DFT (r2SCAN) run on L10 PtZn (P4/mmm), (101) surface, slab: large finished: E_ads(H) from r2SCAN = -0.47 eV, E_ads(S) from r2SCAN = -1.25 eV, r2SCAN adsorption energy of H relative to that of S = 0.77 eV
DFT (r2SCAN) run on (001)-oriented Ti3NbAs2 surface (#107), slab: large finished: E_ads(H) from r2SCAN = -0.01 eV, DFT-r2SCAN OH adsorption energy = -1.491 eV, ΔE(H*) − ΔE(OH*) computed with r2SCAN = 1.48 eV
DFT (r2SCAN) run on (0001)-oriented Pt2B surface (#164), slab: large finished: E_ads(H) from r2SCAN = -0.44 eV, DFT-r2SCAN OOH adsorption energy = 3.48 eV, ΔE(H*) − ΔE(OOH*) computed with r2SCAN = -3.92 eV